First-principles data

crystal, space group, theory, λ at the reflectance dip [nm], reflectance at the dip [%]
rhombohedral U2PS, "R-3m, rhombohedral", DFT-r2SCAN, 490, 28
orthorhombic NbNiSe5, "Cmcm, orthorhombic", r2SCAN+rVV10, 430, 36
tetragonal HfIr2Pd, "P4/mmm, tetragonal", DFT-r2SCAN, 540, 46
cubic DyPt4In, "F-43m, cubic", DFT-r2SCAN, 700, 52
rhombohedral PtAlO2, "R-3m, rhombohedral", DFT-r2SCAN, 560, 28
tetragonal La4NS3, "I4/mmm, tetragonal", DFT-r2SCAN, 560, 7
monoclinic BiNbSe, "C2/m, monoclinic", DFT-r2SCAN, 600, 45
orthorhombic BaAg2SnTe4, "I222, orthorhombic", r2SCAN+rVV10, 430, 32
tetragonal Sr2MgCu3Ge4, "P-4m2, tetragonal", DFT-r2SCAN, 500, 31